Calculated properties

* La3CuCo2O9 in P-3c1: r2SCAN+U magnetic moment 0.00 μB/atom